Calculated properties

Compound	Method	Mean long-time local moment on chromium in dynamical mean-field theory [μB]
spinel mercury chromium sulfide	r2SCAN+DMFT at 600 K with a fixed double counting	3.07